DFT results

Rb2PbO3 [Cmc21]; HSE06 hybrid DFT; volume of the conventional unit cell: 493.0 Å³; number of formula units Z: 4
KSbP2O8 [R-3, rhombohedral]; PET-OMat-S (machine-learned potential); volume of the conventional unit cell (hexagonal axes): 536.3 Å³; number of formula units Z: 3
In3PAsSb [Cm, monoclinic]; r2SCANh; volume of the conventional unit cell: 705.3 Å³; number of atoms in the cell: 24
KHTe [R3m]; r2SCAN+rVV10; volume of the conventional unit cell (hexagonal axes): 270.7 Å³; number of formula units Z: 3